Li47TcO23N (Pm)
functional: r2SCAN
unit cell volume: 565.2 Å³
number of atoms in the cell: 72

triclinic InScAg2F12 (P-1, no. 2)
functional: r2SCAN
cell volume (16 atoms): 233.1 Å³
volume per atom: 14.57 Å³

tetragonal AuKF4 (I4/mcm, no. 140)
functional: PET-MAD-S 1.6 (machine-learned potential)
unit cell volume (24 atoms): 406.8 Å³

rhombohedral Pb4Ge5C (R3m, no. 160)
functional: PBEsol
cell volume (hexagonal axes, 30 atoms): 828.0 Å³

tetragonal AgCsBr2I (I4/mmm, no. 139)
functional: PBEsol
volume of the unit cell: 658.7 Å³
number of atoms in the cell: 20

orthorhombic ZnBaO2 (Pna21, no. 33)
functional: r2SCAN
unit cell volume (16 atoms): 272.8 Å³
volume per atom: 17.05 Å³

hcp Au
functional: LDA
conventional cell volume: 33.37 Å³
number of atoms in the cell: 2
volume per atom: 16.68 Å³

spinel Zr2CuS4
functional: r2SCAN
unit cell volume: 1126 Å³
number of formula units Z: 8

orthorhombic SiNH (Pmn21, no. 31)
functional: r2SCAN
unit-cell volume: 68.76 Å³
number of formula units Z: 2
volume per atom: 11.46 Å³

trigonal CdIBr (P3m1, no. 156)
functional: r2SCAN+D4
volume of the unit cell: 98.79 Å³
number of formula units Z: 1

RbMg4P2As (P4/mmm)
functional: r2SCAN
unit cell volume: 200.1 Å³
number of formula units Z: 1
volume per atom: 25.01 Å³

monoclinic MoWSSe3 (P21/m, no. 11)
functional: rev-vdW-DF2
unit cell volume: 239.5 Å³
number of atoms in the cell: 12
volume per atom: 19.96 Å³

monoclinic Nb5TaC6 (C2/m, no. 12)
functional: r2SCAN
volume of the conventional unit cell: 269.5 Å³
number of formula units Z: 2

RbKBeBr4 (P21/m)
functional: r2SCAN+rVV10
volume of the unit cell: 427.3 Å³
number of atoms in the cell: 14

monoclinic Mg15Sr32SiP32 (Cm, no. 8)
functional: LAK
cell volume V (Z = 2): 4357 Å³

orthorhombic ZnOHF (Pnma, no. 62)
functional: r2SCAN+rVV10
volume of the unit cell (Z = 4): 146.7 Å³

rhombohedral ZnCd3STe3 (R3m, no. 160)
functional: PBEsol
volume of the unit cell (hexagonal axes): 721.7 Å³
number of formula units Z: 3

rhombohedral Al3InP2As2 (R3m, no. 160)
functional: PBEsol0
cell volume V (hexagonal axes): 538.4 Å³
number of formula units Z: 3

rhombohedral AuLa2Ca (R-3m, no. 166)
functional: r2SCAN
unit-cell volume (hexagonal axes): 448.0 Å³
number of atoms in the cell: 12

rhombohedral Cd4MgS3Se2 (R3m, no. 160)
functional: HSE06
cell volume V (hexagonal axes, 30 atoms): 788.3 Å³

hexagonal Mo2S3Se (P-6m2, no. 187)
functional: MACE-MPA-0+D3(BJ) (machine-learned potential)
unit-cell volume: 220.2 Å³
number of formula units Z: 2

tetragonal Al3Cu4W (P4/mmm, no. 123)
functional: r2SCAN
cell volume V: 103.6 Å³
number of atoms in the cell: 8

ReCl5 (C2221)
functional: r2SCAN+rVV10
conventional cell volume (24 atoms): 568.3 Å³

Li2RhIn (Pmmm)
functional: r2SCAN+rVV10
unit-cell volume (Z = 1): 61.68 Å³